DFT results

r²SCAN gives Zr$_4$PdZn in Cmmm, #65 a magnetization M of 0.00 μ_B/atom.
GGA-PBEsol predicts that Li$_4$MgZn$_3$As$_4$ in P$\bar{4}$3m, #215 (remark: doubtful) has a static relative permittivity of 17.0.
VASP (PBEsol with hybrid band edges) gives 1200 °C-grown Si with 10^19.8/cm³ Ga doping (remark: in holes, at the solubility limit) a log10 of the doping limit in cm⁻³ of 20.04.
HSE predicts that ZrSn(BO$_3$)$_2$ in R$\bar{3}$, #148 has a calculated E$_g$^dir of 4.64 eV.
r²SCAN gives TlFe(CO3)2 in R-3c a volume of 12.9 Å³ per atom.
GGA-PBEsol gives zinc-blende CdSe in F-43m (+2.4% biaxial strain in the (001) plane) a lowest ω$_{opt}$(Γ) (< 0 if imaginary) of 159.6 cm^-1, an orientation-averaged phonon thermal conductivity at room temperature of 8.532 W m⁻¹ K⁻¹, a lattice thermal conductivity κ$_⊥$ (normal to c) at room temperature of 8.751 W m⁻¹ K⁻¹, a κ$_L$,c(300 K) of 8.096 W m⁻¹ K⁻¹ and an isotopically pure lattice thermal conductivity κ$_{pure}$ at room temperature, averaged over x, y and z of 8.796 W m⁻¹ K⁻¹. In experiments on CdSe (hexagonal, P63mc), the thermal conductivity is 6.9 W/(m K) (single crystal, along c, undoped). In experiments on unstrained CdSe (hexagonal, P63mc), the thermal conductivity is 0.09 W/(cm K). In experiments on unstrained CdSe (hexagonal, point group 6mm, P63mc), the thermal conductivity is 6.2 W/(m K) (single crystal, in the basal plane, 293 K).
r²SCAN gives body-centered cubic elemental lithium (bcc starting configuration) a near-Fermi-level density of states (DOS, window half-width ≈ 0.4 eV) of 0.450 states/eV per atom.
GGA-PBEsol predicts that rock-salt SrS in Fm-3m (remark: without LO-TO splitting) has a maximum zone-center phonon frequency (no LO-TO splitting) of 185 cm^-1. Experimentally, it has a zone-centre TO phonon of 185 cm⁻¹.
AM05 predicts that BNO4 in I-4 has a volume of 8.1 Å³ per atom.
HSE predicts that Na$_3$ScIn$_2$S$_6$ in C2/m, #12 has a calculated energy band gap of 2.92 eV.
r²SCAN gives Sm$_2$Mg$_7$Bi$_2$Sb$_5$ in P$\bar{3}$m1, #164 a density of 5.56 g/cm3 and a N(E$_F$) of 0.20 per eV per atom.
r²SCAN+U predicts that Bi$_3$Mn$_2$Sb$_3$O$_{14}$ in R$\bar{3}$m, #166 has an E$_f$ of -1.70 eV/atom.
GGA-PBEsol gives ScInN2 in R3m a lowest ω$_{opt}$(Γ) (< 0 if imaginary) of 106.4 cm^-1, an average ε$_∞$ of 7.104 and a mean long-wavelength refractive index of 2.665.
r²SCAN+U gives FeRhO3 in R3c a maximum magnetic moment on an individual atom of 3.88 μ_B, a magnetization of 0.00 T and a ferromagnetic stabilization energy relative to the lowest competing magnetic order of -123.4 meV per magnetic atom.
GGA-PBEsol predicts that SnSi$_2$Ge$_3$ in P3m1, #156 has a lowest ω$_{opt}$(Γ) (< 0 if imaginary) of 48.54 cm^-1.
an optimally tuned hybrid (PBE-based, with a spin-orbit correction) gives CuGa2Si2As5 in C2 a calculated energy difference ΔE$_g$ between the smallest direct and fundamental band gaps using the optimally tuned (OT) hybrid of 0.00 eV.